## Bi₂O₂Se [I4/mmm], -3% equibiaxial strain in (110)
PBEsol results
energy relative to the unstrained structure: 20.34 meV/atom
mean in-plane stress σ∥ (positive = tensile): -6.126 GPa

## BaZrV₂O₈ [P3̄m1]
PET-OMat-S (machine-learned potential) results
volume per atom: 17.5 Å³/atom

## C₁₅H₁₃N₃O₂ [P1̄]
r²SCAN+rVV10 results
B/G: 2.04
longitudinal wave velocity: 3.72 km/s
shear-wave speed cs: 2.03 km/s
average elastic wave velocity vm: 2.26 km/s
θD: 322 K
lower limit of lattice thermal conductivity: 0.99 W m-1 K-1

## Hf2Pt2InSb [I-42d]
r²SCAN+SOC results
remark: The undoped crystal's own electrons and holes change the coefficient by 10 μV/K or more up to 10¹⁸ per cm³ at 900 K, and the second set's often at heavier doping and lower temperature too. Those values hang on the gap, and on giving electrons and holes the same relaxation time. HSE06 gives these bands a gap of 1.10 eV
600 K intrinsic carrier concentration: 2.1e+16 cm⁻³
900 K intrinsic carrier concentration: 8e+17 cm⁻³

## Fe₅GaAl₄ [P4/mmm]
PBEsol results
remark: without LO-TO splitting
ω_max(Γ): 354 cm⁻¹

## LaCuS₂ [P3m1], under 2 GPa pressure
r²SCAN+D3(BJ) results
wavenumber of the lowest-lying optical phonon at the Brillouin zone centre (negative if imaginary): 73.08 cm⁻¹
direction-averaged optical dielectric constant: 7.846
directionally averaged long-wavelength refractive index: 2.801
ne − no: 0.002

## MgZr₆N [P1̄]
r²SCAN results
reflectivity (450 nm): 52 %
reflectivity (550 nm): 54 %
reflectivity (633 nm): 56 %
reflectivity (650 nm): 57 %

## Ba₄Mn₃O₇(BO₃) [Amm2]
HSE06 results
size of the largest magnetic moment inside any manganese atomic sphere: 3.33 μ_B